## Ti2WN3 (P-3m1, no. 164)
DFT-PBEsol results
volume of the unit cell (6 atoms): 57.00 Å³

## Bi15Sc16RhO48 (R3, no. 146)
DFT-r2SCAN results
volume of the unit cell (hexagonal axes, 240 atoms): 3252 Å³
volume per atom: 13.55 Å³